{"formula": "monoclinic As3C4PTi2V6", "sg": "Cm, monoclinic", "xc": "PBEsol", "formation energy [eV per atom]": -0.8}
{"formula": "HgCdSTe", "sg": "P3m1", "xc": "SevenNet-l3i5 (machine-learned potential)", "volume per atom [Å^3/atom]": 31}
{"formula": "Sn5SiC4", "sg": "Cm", "case": "at 8 GPa", "xc": "r²SCAN", "volume per atom [Å^3/atom]": 16}
{"formula": "tetragonal AuGa2Rh2", "sg": "P4/mbm, tetragonal", "xc": "r²SCAN", "elastic shear modulus [GPa]": 47.1, "modulus of elasticity in tension [GPa]": 130, "lateral contraction ratio ν": 0.38, "D_calc [g/cm3]": 12.2, "K [GPa]": 182, "universal anisotropy": 0.84}
{"formula": "hexagonal B2Mg", "case": "Ge_Mg, substituted fraction x = 1/8", "xc": "LAK", "remark": "doubtful: it includes the strain energy of another functional's geometry", "energy of substitution [eV]": 2.4}
{"formula": "PbSn2Se2S", "sg": "Fmm2", "xc": "r²SCAN+rVV10", "conduction-band effective mass [m0]": 0.16}
{"formula": "wurtzite BeSe", "case": "Cu_Be", "xc": "r²SCAN with HSE06 band edges", "remark": "further charges may be stable", "acceptor ionization energy (0/−) [eV]": 1.34, "(0/−) thermodynamic transition level below the conduction band edge [eV]": 2.78}
{"formula": "Bi2TeS2", "sg": "R-3m", "xc": "r²SCAN+rVV10", "elastic shear modulus [GPa]": 19, "modulus of elasticity in tension [GPa]": 48}